Calculated properties

1. La4Zn3Ge [P4/mmm, tetragonal]: r2SCAN average volume per atom 26.6 Å³ per atom
2. CaGaSb [Cmcm, orthorhombic]: r2SCAN+rVV10 avg. Bader charge (Ca) 1.40 e, avg. Bader charge (Ga) -0.02 e, avg. Bader charge (Sb) -1.38 e
3. NaBC6H3F5 [P2_1, monoclinic]: r2SCAN+rVV10 monolayer thickness excluding van der Waals radii 11.56 angstrom, interlayer d-spacing of the bulk 12.53 angstrom, shortest interlayer contact distance d_min 2.71 angstrom
4. MgHgSn2P4 [I-4, tetragonal]: PBEsol+D3 single-crystal elastic constant C33 95.58 GPa, single-crystal elastic constant C44 39.73 GPa, isotropic Poisson ratio (VRH) 0.323, longitudinal sound velocity v_l (polycrystalline) 4.718 km s⁻¹, polycrystalline transverse sound velocity 2.413 km s⁻¹, Debye temperature Θ_D from the average sound velocity 277.1 K
5. HfW2S8 [P-3m1]: LDA heat of formation -0.60 eV per atom
6. ErVO3 [Pnma, orthorhombic]: r2SCAN+U modulus of rigidity 91 GPa
7. brannerite-type ZnV2O6 [C2/m]: PBEsol softest optical mode frequency at q = 0 (negative if unstable) 76.47 1/cm, mean electronic dielectric constant ε_∞ 6.251, directionally averaged long-wavelength refractive index 2.500
8. a-CoTaB (atomic ratio Co:Ta:B = 71:6:23): r2SCAN (remark: a learned potential made the glass) volumetric mass density 9.231 g/cm3, formation energy per atom -0.018 eV per atom
9. LiNbO3 [P4mm, tetragonal]: HSE06 theoretical E_gap 3.48 eV; vs experiment: LiNbO3 (R3c): optical gap 3.9 eV (single crystal, 298 K, approximate, absorption edge near 320 nm, undoped, unreduced)
10. YFe2O4 [P-1]: r2SCAN+U Pugh's ductility index (B/G) 2.76, longitudinal wave velocity 6.86 km s⁻¹, sound velocity v_T (shear mode) 3.39 km s⁻¹, Debye-averaged speed of sound 3.81 km s⁻¹, Debye temperature 487 K, minimal lattice thermal conductivity (k_min) 1.4 W/m-K
11. non-crystalline Si:H (52 at.% Si and 48 at.% H, ρ = 2.115 g/cm³): r2SCAN+rVV10 (remark: a learned potential made the glass) harmonic c_V at 500 K 1.20 J g⁻¹ K⁻¹, harmonic c_V at 600 K 1.27 J g⁻¹ K⁻¹
12. film of SrRuO3(010) on InGaP2(001) [zincblende (100)]: r2SCAN+rVV10 (remark: this method failed a lab check: work of separation) ideal work of separation 2.04 J/m²